DFT results

RbK2GdV2O8 [P-3m1]
functional: r2SCAN+U
shear modulus μ: 28 GPa
tensile modulus: 71 GPa

rhombohedral RbBa6SrBi3Te3 [R3]
functional: r2SCAN+rVV10
shear modulus μ: 16 GPa
tensile modulus: 39 GPa

monoclinic NiSb2Se4 [C2/m]
functional: r2SCAN+rVV10
shear modulus μ: 13.5 GPa
tensile modulus: 35.1 GPa
Poisson's ratio: 0.30
mass density: 5.92 g/cm³
bulk modulus −V(∂P/∂V): 24.2 GPa
A_U: 6.7

HgGa2Se3S [P1]
functional: r2SCAN+rVV10
shear modulus μ: 22.0 GPa
tensile modulus: 56.2 GPa
Poisson's ratio: 0.28
mass density: 5.84 g/cm³
bulk modulus −V(∂P/∂V): 42.2 GPa
A_U: 1.1